Simulation summary

At the PBEsol, of the electrons alone, at long wavelengths level, Sb2Se2S in P21/m, No. 11 shows a refractive index n of 4.209 and an optical birefringence of 0.858.
According to r2SCAN, of the electrons alone, at long wavelengths, Cs2Pb2Si3O9 in R3 has a refractive index n of 1.688 and an optical birefringence of 0.019.
At the r2SCAN, of the electrons alone, at long wavelengths level, La3O4Br in R-3m, No. 166 shows a refractive index n of 2.022 and an optical birefringence of 0.024.
According to r2SCAN, of the electrons alone, at long wavelengths, pseudo-orthorhombic CaAl2Si2O8 has a refractive index n of 1.576 and an optical birefringence of 0.034. In the lab, CaAl2Si2O8 (P21) shows a refractive index of 1.552 (svyatoslavite, at 589 nm, least principal value). In the lab, CaAl2Si2O8 (anorthite, P-1) shows a size of the birefringence of 0.013 (single crystal, at 589 nm).
According to r2SCAN, of the electrons alone, at long wavelengths, scheelite-type NaBiW2O8 in I-4, No. 82 has a refractive index n of 2.112 and an optical birefringence of 0.062.
At the r2SCAN, of the electrons alone level, LiNbS2 in R3m, No. 160 shows a refractive index n of 3.403.
At the r2SCAN, of the electrons alone, at long wavelengths level, Bi2O2S in Pnnm, No. 58 shows a refractive index n of 3.038 and an optical birefringence of 0.279.
According to r2SCAN, of the electrons alone, at long wavelengths, Lu3(BO3)(CO3)3 in R-3c, No. 167 has a refractive index n of 1.697 and an optical birefringence of 0.126.
At the r2SCAN, of the electrons alone level, pyrite-type ZnS2 shows a refractive index n of 2.746 and an optical birefringence of 0.000.
According to r2SCAN, of the electrons alone, at long wavelengths, LiInTiS4 in Imma has a refractive index n of 3.004 and an optical birefringence of 0.827.
At the r2SCAN, of the electrons alone, at long wavelengths level, Ga2SiO5 in Cmc21, No. 36 shows a refractive index n of 1.674 and an optical birefringence of 0.043.
According to r2SCAN, of the electrons alone, at long wavelengths, Rb2HfGe3O9 in P63/m, No. 176 has a refractive index n of 1.722 and an optical birefringence of 0.055.
At the r2SCAN, of the electrons alone, at long wavelengths level, BaGeF6 in R-3m, No. 166 shows a refractive index n of 1.500 and an optical birefringence of 0.026.
At the r2SCAN, of the electrons alone, at long wavelengths level, KZnScTe3 in Cmcm, No. 63 shows a refractive index n of 2.675 and an optical birefringence of 0.639.
According to r2SCAN, of the electrons alone, at long wavelengths, SrZr4(AsO4)6 in R-3, No. 148 has a refractive index n of 1.748 and an optical birefringence of 0.002.
According to r2SCAN, of the electrons alone, at long wavelengths, BaSn2Te2S in Imm2, No. 44 has a refractive index n of 4.175 and an optical birefringence of 0.947.
At the r2SCAN, of the electrons alone level, KCuAu2S2 in P2/c shows a refractive index n of 2.409 and an optical birefringence of 0.598.
At the r2SCAN, of the electrons alone, at long wavelengths level, Ba2Sr2As2O in I4/mmm, No. 139 shows a refractive index n of 2.677 and an optical birefringence of 0.173.
At the r2SCAN, of the electrons alone, at long wavelengths level, α-BaHf(PO4)2 shows a refractive index n of 1.681 and an optical birefringence of 0.022.
According to r2SCAN, of the electrons alone, at long wavelengths, PbZrS3 in Pnma, No. 62 has a refractive index n of 3.282 and an optical birefringence of 0.015.
According to r2SCAN, of the electrons alone, NaBi3O4Br2 in Amm2 has a refractive index n of 2.250 and an optical birefringence of 0.184.
According to r2SCAN, of the electrons alone, at long wavelengths, NaLiY2O4 in C2, No. 5 has a refractive index n of 1.872 and an optical birefringence of 0.020.
At the r2SCAN, of the electrons alone, at long wavelengths level, Hg(SCN)2 in C2/m, No. 12 shows a refractive index n of 1.894 and an optical birefringence of 0.612.
According to r2SCAN, of the electrons alone, at long wavelengths, Li2TiWO6 in Pc, No. 7 has a refractive index n of 2.235 and an optical birefringence of 0.243.
According to r2SCAN, of the electrons alone, at long wavelengths, ThGe2N4 in I-4, No. 82 has a refractive index n of 2.446 and an optical birefringence of 0.095.
At the r2SCAN, of the electrons alone, at long wavelengths level, Li2NbSbO6 in P-1, No. 2 shows a refractive index n of 1.909 and an optical birefringence of 0.340.
At the r2SCAN, of the electrons alone, at long wavelengths level, KCO2(NO3) in P1 shows a refractive index n of 1.406 and an optical birefringence of 0.167.
According to r2SCAN, of the electrons alone, at long wavelengths, Ca2HgF6 in P-3m1, No. 164 has a refractive index n of 1.594 and an optical birefringence of 0.018.
At the r2SCAN, of the electrons alone, at long wavelengths level, LiAg2GaF6 in Fm-3m, No. 225 shows a refractive index n of 1.640 and an optical birefringence of 0.000.
According to r2SCAN, of the electrons alone, at long wavelengths, TlBiO2 in C2/c, No. 15 has a refractive index n of 2.290 and an optical birefringence of 0.189.
According to r2SCAN, of the electrons alone, at long wavelengths, Sm2WSiO8 in I-4, No. 82 has a refractive index n of 2.023 and an optical birefringence of 0.060.
According to r2SCAN, of the electrons alone, at long wavelengths, TiPN3 in Pmc21, No. 26 has a refractive index n of 2.640 and an optical birefringence of 0.473.